When the Zr-Rh-Ir-Bi compound Zr3Rh2IrBi3 [Imm2] is calculated with r²SCAN+D4, the magnetic moment is 0.00 μB/formula unit.
When HfZr3O8 (hafnium zirconium oxide) [P-1] is calculated with DFT (r2SCAN), the magnetic moment is 0.00 μB/formula unit.
We ran hybrid DFT (HSE06) on TiAg [Pmma] (remark: another spin order may be lower) and found that its magnetic moment is 1.50 μB/formula unit.
We ran DFT (r2SCAN) on F1 Hf1 N1 [Fmmm] and found that its magnetic moment is 0.00 μB/formula unit.